Simulation summary

Zn₅ScMg₄ (P4/mmm), V(Zn)× defect (site 2 of 3), simulation box of 40 atoms by HSE06 → density of states N(E) averaged over approximately E_F ± 0.4 eV 0.330 states/eV per atom